Formula  Space group  Theory  Remark  Result
FeCdSeTe  No. 160  PET-OMat-S (machine-learned potential)  not the ground state  unit cell volume (hexagonal axes) 347.8 Å³; number of formula units Z 3
TaW2N3  No. 187  GGA-PBE  -  cell volume 63.38 Å³; number of atoms in the cell 6